## orthorhombic SrY3Si4 [No. 59], spin-paired calculation
r²SCAN results
formation energy: -0.79 eV per atom

## Nb10Ga6C [P-31m]
r²SCAN results
formation energy: -0.49 eV per atom

## hexagonal PrRhIn [No. 189]
r²SCAN results
formation energy: -0.77 eV per atom

## orthorhombic PbHgTe2 [No. 38]
vdW-DF2 results
remark: doubtful: it includes the strain energy of another functional's geometry
formation energy: -0.01 eV per atom

## Ge5Si3 [Cm]
GGA-PBEsol results
formation energy: 0.02 eV per atom

## orthorhombic Sc2Sn [No. 63]
r²SCAN results
formation energy: -0.58 eV per atom

## hexagonal Mg4PtCuGe2 [No. 187]
optB86b-vdW results
remark: doubtful: it includes the strain energy of another functional's geometry
formation energy: -0.30 eV per atom

## monoclinic AuGe4P2 [No. 12]
SevenNet-0 (machine-learned potential) results
formation energy: -0.02 eV per atom

## orthorhombic ordered CaSe0.25Te0.75 [No. 65]
rev-vdW-DF2 results
remark: doubtful: it includes the strain energy of another functional's geometry
formation energy: -1.79 eV per atom

## VSiSe3 [R-3]
r2SCAN+rVV10 results
formation energy: -0.72 eV per atom

## orthorhombic ordered Cs0.5Rb1.5NiO2 [No. 38]
GGA-PBEsol results
formation energy: -1.12 eV per atom

## ScHfFeGe2 [C2/m]
HSE results
formation energy: -0.42 eV per atom

## monoclinic Th(NO3)2(OH)2·2H2O [No. 15]
HSE results
formation energy: -1.23 eV per atom

## orthorhombic Sc5Pd2 [No. 66]
r²SCAN results
formation energy: -0.53 eV per atom

## BaRh3 [R-3m]
r²SCAN results
formation energy: -0.07 eV per atom

## triclinic TaSiO4 [No. 2]
r²SCAN results
formation energy: -2.90 eV per atom